First-principles data

When SnSiO4 [F-43m, #216] is calculated with PW91, the unit cell volume is 546.7 Å³ and the number of formula units Z is 4.

When SrLa3Sb3 [P213] is calculated with r²SCAN+rVV10, the unit cell volume is 928.5 Å³, the number of atoms in the cell is 28 and the volume per atom is 33.16 Å³.

When Ba3PtO [Pnma] is calculated with r²SCAN+rVV10, the unit cell volume is 574.6 Å³ and the number of formula units Z is 4.

When ordered IrAl0.5Ga0.5 [Fm-3m, #225] is calculated with r2SCAN, the unit cell volume (16 atoms) is 218.3 Å³ and the volume per atom is 13.64 Å³.

We ran MS1 on SrPt3Ga2 [P6/mmm] and found that its unit cell volume (6 atoms) is 108.6 Å³ and its volume per atom is 18.09 Å³.

When KAuCl4 [P21/c, #14] is calculated with HSE06, the unit cell volume is 737.4 Å³ and the number of formula units Z is 4.

When SrHOBr [P63mc, #186] is calculated with AM05, the unit cell volume is 160.6 Å³ and the number of atoms in the cell is 8.

When Ba2ZrTiO6 [Fm-3m] is calculated with PBEsol+U, the unit cell volume (40 atoms) is 541.3 Å³.

When Te [R-3m, #166] is calculated with PBE, the unit cell volume (hexagonal axes) is 98.31 Å³ and the number of atoms in the cell is 3.

We ran PBE on hcp Ru and found that its unit cell volume (2 atoms) is 27.49 Å³.

We ran r²SCAN+rVV10 on InOF [Pmmn, #59] and found that its unit cell volume (6 atoms) is 76.44 Å³.

When Ti3PtS8 [P-3m1, #164] is calculated with r²SCAN+D3(BJ), the unit cell volume is 229.5 Å³ and the number of formula units Z is 1.

We ran r2SCAN on ordered CaTe0.75S0.25 [Pm-3m, #221] and found that its unit cell volume (8 atoms) is 243.6 Å³.

When W2Ti4C5Si [P3m1, #156] is calculated with PET-OMat-S (machine-learned potential), the unit cell volume is 136.7 Å³ and the number of formula units Z is 1.

When Zn2CrO4 [C2/c, #15] is calculated with MACE-MPA-0 (machine-learned potential), the unit cell volume is 416.4 Å³ and the number of formula units Z is 4.

When Fr2TlF3 [Cmcm, #63] is calculated with r2SCAN, the unit cell volume (24 atoms) is 643.7 Å³.

When Ba2SrAl2N4 [Pnma, #62] is calculated with r2SCAN, the unit cell volume is 613.8 Å³ and the number of atoms in the cell is 36.

When CsZnP [P-6m2, #187] is calculated with HSE06, the unit cell volume is 85.98 Å³, the number of formula units Z is 1 and the volume per atom is 28.66 Å³.

We ran PET-OMat-S+D3(BJ) (machine-learned potential) on ZnTiN2 [P3m1] and found that its unit cell volume is 42.34 Å³ and its number of formula units Z is 1.

We ran r²SCAN+D3(BJ) on ordered In0.2Al0.8Sb [I-4m2, #119] and found that its unit cell volume is 601.6 Å³ and its number of atoms in the cell is 20.

When FeAl2O4 [I41/amd, #141] is calculated with r²SCANh, the unit cell volume (28 atoms) is 267.7 Å³.

We ran PET-OMAD-S+D3(BJ) (machine-learned potential) on Cs3RbBr4 [Cmmm, #65] and found that its unit cell volume is 675.8 Å³ and its number of formula units Z is 2.

When CdHgZnTe3 [Cm, #8] is calculated with PET-OMat-S (machine-learned potential), the unit cell volume is 409.2 Å³, the number of formula units Z is 2 and the volume per atom is 34.10 Å³.

We ran r2SCAN on Hf3Zr3C4 [P3m1] and found that its unit cell volume is 154.7 Å³ and its number of formula units Z is 1.

When Ba2GaTaO6 [Fm-3m, #225] is calculated with r2SCAN, the unit cell volume is 524.0 Å³ and the number of formula units Z is 4.

We ran r2SCAN on MnNi2Al3 [P-3m1, #164] and found that its unit cell volume (6 atoms) is 75.72 Å³.

We ran PET-MAD-S 1.6 (machine-learned potential) on BaMoN2 [P4/nmm, #129] and found that its unit cell volume (8 atoms) is 133.0 Å³.

When LaRhSiN [P4/nmm] is calculated with optB88-vdW, the unit cell volume is 132.9 Å³ and the number of atoms in the cell is 8.

When RbPbAs [P63mc, #186] is calculated with r²SCAN+rVV10, the unit cell volume (6 atoms) is 207.8 Å³.

When LaNiRuGe2 [I-4m2, #119] is calculated with r2SCAN, the unit cell volume (Z = 2) is 181.0 Å³.

We ran HSE06+D3 on C11H24Cl6Tl2Te2 [P-1, #2] and found that its unit cell volume (90 atoms) is 1243 Å³.

When Si-II is calculated with r2SCAN, the unit cell volume is 60.90 Å³ and the number of atoms in the cell is 4.